Simulation summary

Crystal & Space group & Case & Functional & Remark & Seebeck coefficient α for a doping density of 1e+18/cm³ at 900 K [μV K⁻¹] & Seebeck coefficient α for a doping density of 1e+19/cm³ at 900 K [μV K⁻¹] & Seebeck coefficient α for a doping density of 1e+20/cm³ at 900 K [μV K⁻¹] & Seebeck coefficient α for a doping density of 1e+21/cm³ at 900 K [μV K⁻¹] \\
\hline
Ba₅P₄ & Cmce & holes & r2SCAN+SOC & The undoped crystal's own electrons and holes change the coefficient by 10 μV/K or more up to 10¹⁸ per cm³ at 900 K, and the second set's often at heavier doping and lower temperature too. Those values hang on the gap, and on giving electrons and holes the same relaxation time. r2SCAN usually makes a gap too narrow. HSE06 gives these bands a gap of 1.52 eV & 579 & 494 & 301 & 116 \\